DFT results

Q: What does r²SCAN with HSE06 band edges give for an interstitial hydrogen atom in silver bismuth disulfide in R-3m (in the growth that favours it most)?
A: The defect formation energy of the +1 charge state for E_F at the valence band edge is 0.73 eV and the defect formation energy of the -1 charge state for E_F at the valence band edge is 2.65 eV.

Task: estimate the r²SCAN result for D8m pentatungsten trisilicide.
Answer: shear modulus 107 GPa and tensile modulus 284 GPa

Task: estimate the r²SCAN result for Ti₂Pd₃Pt in Cmmm.
Answer: wavelength of the dip in R(λ) 490 nm and reflectivity at the dip 55 %

Task: estimate the r²SCAN+rVV10 result for CsCaPuBr₆ in P-31c.
Answer: m_n* parallel to the (001) plane 42 mₑ

Q: What does MACE-MPA-0 (machine-learned potential) give for rhodium-site platinum in CaRh₄P₃ in P4/mmm (1 in 16)?
A: The ΔE_sub is 0.69 eV.

Task: estimate the GGA-PBEsol result for FrAgCu₂Se₂ in C2/m (+1% biaxial strain in the (010) plane).
Answer: static dielectric constant 7.5

Task: estimate the r²SCAN result for FeTh2Se5 in C2/c.
Answer: energy above the ground-state hull 28 meV per atom, E_coh 5.25 eV/atom, density 7.70 g/cm^3 and DFT+SOC formation energy -1.600 eV/atom

Task: estimate the r²SCAN+rVV10 result for ScTaO₄(010)/InTaO₄(010).
Answer: work of separation 2.42 J/m², shortest interfacial contact distance 2.18 Å and interfacial dipole shift 0.0319 eV

Task: estimate the r²SCAN+U result for CsMnCr₂O₈ in P-1.
Answer: calculated electronic band gap 1.47 eV

Q: What does r²SCAN give for Ba₂AgIrO₆ in Fm-3m?
A: The E_f is -1.66 eV/atom.

Task: estimate the rMS-RPBEl result for Cu3Ag2Cd in Cmmm (remark: doubtful: it includes the strain energy of another functional's geometry).
Answer: E_f 0.09 eV/atom

Task: estimate the r²SCAN result for SrCa₂PdPt₆B₂ in R-3m.
Answer: CIELAB lightness L* 80, CIE 1976 a* coordinate 3, CIELAB b* (+ yellow, − blue) 6 and C*_ab 6

Task: estimate the r²SCAN result for CuAg2Zn3 in Cmmm.
Answer: R at λ = 450 nm 54 %, R at λ = 550 nm 58 %, R at λ = 633 nm 87 % and R at λ = 650 nm 89 %

Q: What does PET-OMat-S (machine-learned potential) give for TiMoAl₆ in C2/m?
A: The bulk modulus B is 121 GPa.

Task: estimate the r²SCAN result for Ta₄W₃Ru in Pmmm.
Answer: number of electrons in occupied 5d states per Ta atom 3.9, Ta 5d-band center vs. E_F (occupied states) -2.53 eV, number of electrons in occupied 5d states per W atom 5.0, W 5d-band center vs. E_F (occupied states) -2.24 eV, number of electrons in occupied 4d states per Ru atom 7.3 and Ru 4d-band center vs. E_F (occupied states) -3.13 eV

Task: estimate the HSE result for AgCu2TaTe4 in P-42m.
Answer: calculated minimum direct band gap 2.28 eV

Q: What does r²SCAN give for amorphous In54Zn33Ga13 oxide (remark: a learned potential made the glass)?
A: The static dielectric constant ε_0 is 16.235.

Task: estimate the r²SCAN+rVV10 result for ordered Cs₀.₅Na₀.₅F in Pnma.
Answer: volume per atom 18.5 Å^3/atom

Q: What does Boltzmann equation in r²SCAN+U, with K's mass set to 23 give for KMoO2 in R-3m (temperature: 300, mass of: K, mass: 23.0) (remark: without scattering by spins)?
A: The r2SCAN+U Boltzmann-transport lattice thermal conductivity κ_lat at 300 K, averaged over x, y and z, with the mass of one element artificially changed is 15.71 W/m-K, the lattice thermal conductivity along the most conductive direction at 300 K from the Boltzmann transport equation (r2SCAN+U, atomic mass of one element changed) is 20.14 W/m-K, the κ_lat along the lowest-conductivity axis (T = 300 K, BTE, r²SCAN+U, mass of one atomic species changed) is 6.84 W/m-K, the ratio of highest to lowest directional lattice thermal conductivity at 300 K from the Boltzmann transport equation with r2SCAN+U and a modified atomic mass for one element is 2.95, the directionally averaged lattice thermal conductivity of the isotopically pure crystal at 300 K from the Boltzmann transport equation using r²SCAN+U, with an altered atomic mass for one element is 16.58 W/m-K and the r²SCAN+U phonon BTE thermal conductivity in the a direction at 300 K with a modified mass for one atomic species is 20.14 W/m-K.

Task: estimate the HSE06 + spin-orbit coupling result for holes in Ag2HgSiO4 in Fmm2.
Answer: thermopower at 300 K for a doping level of 1e+18 cm⁻³ 628 μV K⁻¹, thermopower at 300 K for a doping level of 1e+19 cm⁻³ 431 μV K⁻¹, thermopower at 300 K for a doping level of 1e+20 cm⁻³ 243 μV K⁻¹ and thermopower at 300 K for a doping level of 1e+21 cm⁻³ 109 μV K⁻¹

Task: estimate the r²SCAN result for spinel mercury thioindate.
Answer: occupied S 3p band centre relative to the VBM -2.02 eV

Q: What does AM05 give for ScGaAl2N4 in P-42m (-1.5% uniaxial strain along [001])?
A: The volume per atom is 11.6 Å^3/atom.

Q: What does HSE give for Sc₃TaO₇ in C222₁?
A: The calculated minimum direct band gap is 5.21 eV, the calculated band gap in the presence of spin-orbit coupling is 5.07 eV and the calculated direct band gap with SOC is 5.19 eV.

Task: estimate the GGA-PBEsol result for Y₂NO in R-3m.
Answer: ρ_0λ averaged over transport directions 12.51 10⁻¹⁶ Ω m², ρλ perpendicular to the c-axis 12.10 10⁻¹⁶ Ω m², c-axis resistivity scaling figure of merit (ρ_0λ) 13.42 10⁻¹⁶ Ω m², Poisson's ratio (Voigt–Reuss–Hill average) 0.223, polycrystalline longitudinal sound velocity 7.145 km s⁻¹ and polycrystalline shear wave velocity 4.264 km s⁻¹